First-principles data

When the Sc2C(10-10)/Bi4Ge3O12(110) interface is calculated with r²SCAN+rVV10, the shortest film–substrate distance is 1.97 Å and the interface dipole Δ is -1.45 eV.

When the LuS(100)/NaCl(100) interface is calculated with r²SCAN+rVV10, the shortest film–substrate distance is 2.70 Å and the interface dipole Δ is 1.36 eV.

When the ThRh3(110)/Bi2O2Te(103) interface is calculated with r²SCAN+rVV10, the shortest film–substrate distance is 2.30 Å.

When the Mg(10-10)/TcP3(100) interface is calculated with r²SCAN+rVV10, the shortest film–substrate distance is 2.61 Å and the interface dipole Δ is -1.24 eV.

We ran r²SCAN+rVV10 on the YSi(001)/BeSe(110) interface and found that its shortest film–substrate distance is 2.32 Å and its interface dipole Δ is -1.34 eV.

When the Al(111)/Cs2ZrCl6(110) interface, lattice match 2 is calculated with r²SCAN+rVV10, the shortest film–substrate distance is 2.95 Å and the interface dipole Δ is 0.241 eV.

We ran r²SCAN+rVV10 on P-6m2 TaN(10-10) on Fd-3m CoAl2O4(100) and found that its shortest film–substrate distance is 1.86 Å and its interface dipole Δ is 1.40 eV.

When the ScPt(110)/CuInO2(01-12) interface is calculated with r²SCAN+rVV10, the shortest film–substrate distance is 1.97 Å and the interface dipole Δ is -0.35 eV.